Computed values

1. RbLaSe2 [P63/mmc]: r2SCAN+rVV10 CBM effective mass 0.69 m_0